Calculated properties

hexagonal TbZnSn (P6₃/mmc, no. 194) was studied in r2SCAN, where its Im ε_inter at ħω = 3 eV equals 16 and its Im ε_inter at ħω = 5 eV equals 8.5.

La5AgSn2 (I4/mmm) was studied in r2SCAN, where its Im ε_inter at ħω = 3 eV equals 11 and its Im ε_inter at ħω = 5 eV equals 7.2.

Within r2SCAN, hexagonal Ru₄Ir₃ (P6₃/m, no. 176) is found to have an Im ε_inter at ħω = 0.5 eV of 114, an Im ε_inter at ħω = 0.75 eV of 58, an Im ε_inter at ħω = 1 eV of 43, an Im ε_inter at ħω = 1.25 eV of 42, an Im ε_inter at ħω = 1.5 eV of 41 and an Im ε_inter at ħω = 2 eV of 44.

Within r2SCAN+rVV10, La4SnSe2S (Imma) is found to have an Im ε_inter at ħω = 3 eV of 5.9 and an Im ε_inter at ħω = 5 eV of 7.3.